Computed values

[r2SCAN shifted to the HSE06 gap] SrCuTeO5 (space group C2/c): refractive index at 589 nm in a direction 5° from the a axis = 1.95, refractive index at 589 nm for light polarized nearly perpendicular to the ab plane = 2.00, real part of the refractive index for E ∥ b at 589 nm = 2.11
[r2SCAN shifted to the HSE06 gap] In3Al13S21 (space group Cm): refractive index at 589 nm in a direction 3° from the a axis = 2.31, real part of the refractive index for E ∥ b at 589 nm = 2.32, refractive index at 589 nm for light polarized nearly perpendicular to the ab plane = 2.32
[r2SCAN shifted to the HSE06 gap + spin-orbit coupling] Cs4K2BiP (space group P-6m2): refractive index at 589 nm (E ⊥ c) = 1.89, refractive index along the c axis at 589 nm = 2.22
[r2SCAN+rVV10 shifted to the HSE06 gap] SrZnAsI (space group R-3m): refractive index at 589 nm (E ⊥ c) = 3.11, refractive index along the c axis at 589 nm = 2.70
[r2SCAN+U shifted to the HSE06 gap] Sr2Fe(PO4)3 (space group C2/c): refractive index at 589 nm in a direction 4° from the a axis = 1.94, refractive index at 589 nm for light polarized nearly perpendicular to the ab plane = 2.90, real part of the refractive index for E ∥ b at 589 nm = 3.81
[r2SCAN+rVV10 shifted to the HSE06 gap] La2ZrTe5 (space group Pnma): refractive index n along [100] at λ = 589 nm = 4.34, real part of the refractive index for E ∥ b at 589 nm = 3.81, refractive index along the c axis at 589 nm = 4.12
[r2SCAN+rVV10 shifted to the HSE06 gap] K3Sc3NpTe8 (space group R-3m): refractive index at 589 nm (E ⊥ c) = 3.31, refractive index along the c axis at 589 nm = 2.76
[r2SCAN+rVV10 shifted to the HSE06 gap] C12H12Cu3N8 (space group P-1): refractive index at 589 nm for light polarized at 20° to b = 1.75, refractive index at 589 nm in a direction 22° from the a axis = 1.84, principal index of refraction at λ = 589 nm with vibration direction 14° from c = 1.95
[r2SCAN+rVV10 shifted to the HSE06 gap] C14H14ClNO6 (space group P-1): refractive index at 589 nm for light polarized at 46° to b = 1.54, refractive index at 589 nm in a direction 36° from the a axis = 1.85, principal index of refraction at λ = 589 nm with vibration direction 25° from c = 2.05
[r2SCAN shifted to the HSE06 gap] ScCrN2 (space group R-3m): refractive index at 589 nm (E ⊥ c) = 3.55, refractive index along the c axis at 589 nm = 3.47
[r2SCAN+rVV10 shifted to the HSE06 gap] C3H12Ag2Br2N6S3 (space group P2/c): refractive index at 589 nm in a direction 34° from the a axis = 1.79, real part of the refractive index for E ∥ b at 589 nm = 2.02, principal index of refraction at λ = 589 nm with vibration direction 38° from c = 2.06
[r2SCAN+rVV10 shifted to the HSE06 gap] CdI2-type SiS2 (space group P-3m1): refractive index at 589 nm (E ⊥ c) = 2.78, refractive index along the c axis at 589 nm = 2.49
[r2SCAN+U shifted to the HSE06 gap] K2Co(SeO4)2·2H2O (space group P-1): principal index of refraction at λ = 589 nm with vibration direction 14° from c = 1.64, refractive index at 589 nm in a direction 57° from the a axis = 1.68, refractive index at 589 nm in a direction 33° from the a axis = 1.69
[r2SCAN shifted to the HSE06 gap] CaTeO3 (space group Pnma): refractive index n along [100] at λ = 589 nm = 1.91, real part of the refractive index for E ∥ b at 589 nm = 2.05, refractive index along the c axis at 589 nm = 2.06
[r2SCAN shifted to the HSE06 gap] AgCd2AlS4 (space group I-42m): refractive index at 589 nm (E ⊥ c) = 2.39, refractive index along the c axis at 589 nm = 2.38
[r2SCAN shifted to the HSE06 gap] CuScS2 (space group C2/m): refractive index at 589 nm for light polarized nearly perpendicular to the ab plane = 3.08, real part of the refractive index for E ∥ b at 589 nm = 3.29, refractive index at 589 nm in a direction 3° from the a axis = 3.37